[DFT-r2SCAN] Cs4HfO4 (P21/c), gap: own, wavelength: 532, thickness: 500: calculated absorption onset relative to the band gap = 0.80 eV, calculated Kane parameter E_p for the transition across the lowest direct bandgap = 0.00 eV, refractive index n (λ = 532 nm) = 1.86, birefringence value (Δn) at λ = 532 nm = 0.024
[an independent-particle absorption spectrum (r2SCAN, shifted to HSE06's gap)] TeSe2 (C2): calculated absorption onset relative to the band gap = 0.06 eV, birefringence value (Δn) at λ = 589 nm = 0.486, refractive index n (λ = 589 nm) = 5.73
[an independent-particle absorption spectrum (r2SCAN, shifted to HSE06's gap)] 2H β-GaSe: calculated absorption onset relative to the band gap = 0.37 eV, birefringence value (Δn) at λ = 589 nm = 0.046, refractive index n (λ = 589 nm) = 2.95; vs experiment: GaSe (phase not stated): size of the birefringence = 0.35 (at 1000 nm, approximate value), refractive index = 2.75 (single crystal, at 1547 nm)
[an independent-particle absorption spectrum (r2SCAN, shifted to HSE06's gap)] CaBe(CO3)2 (C222_1), gap: HSE06, wavelength: 589, thickness: 500: calculated absorption onset relative to the band gap = 0.61 eV, refractive index n (λ = 589 nm) = 1.53, birefringence value (Δn) at λ = 589 nm = 0.084
[an independent-particle absorption spectrum (r2SCAN, shifted to HSE06's gap)] BaC2O5 (Pc), gap: HSE06, wavelength: 266, thickness: 500: calculated absorption onset relative to the band gap = 0.16 eV, refractive index n (λ = 266 nm) = 1.67, birefringence value (Δn) at λ = 266 nm = 0.285